HSE06 + spin-orbit coupling predicts that holes in LiSrBi (space group Pnma) has a (S²σ/τ)_max at T = 300 K subject to abs(S) ≥ 100 μV/K of 2.6 ×10¹⁰ W/(m K² s).